Calculated properties

Ga1 Ge1 Ir2 Sr1 [P4/nmm, tetragonal] was studied in r2SCAN meta-GGA, where its interband ε2 at 0.5 eV equals 38, its interband ε2 at 0.75 eV equals 52, its interband ε2 at 1 eV equals 32, its interband ε2 at 1.25 eV equals 23, its interband ε2 at 1.5 eV equals 21 and its interband ε2 at 2 eV equals 20.